| Crystal | Space group | Case | Method | Result |
|---|---|---|---|---|
| RhPtZn4Ge2 | P-6m2 | - | r²SCAN | volume per atom 15.5 Å3/atom |
| NaLuCr2O8 (sodium lutetium chromium oxide) | I-4m2, no. 119 | - | HSE | theoretical minimum vertical gap between the valence and conduction bands 3.45 eV; theoretical electronic band gap E_g with SOC included 3.45 eV |
| MgHg5Se4Te2 | P3m1, no. 156 | on the lattice of MgCd5Se4Te2 | r²SCAN | lowest optical-branch frequency at the BZ center (negative for an imaginary mode) 13.57 cm^-1 |
| LiPSe2 | Cc | - | r²SCAN | main component V_zz of the EFG tensor at Li 0.075 ×10²¹ V/m²; electric field gradient asymmetry η at the lithium nucleus 0.17; absolute value of eQV_zz/h at the lithium nucleus 0.073 MHz; highest NQR transition frequency for Li 0.037 MHz; main component V_zz of the EFG tensor at P -9.28 ×10²¹ V/m²; electric field gradient asymmetry η at the phosphorus nucleus 0.35 |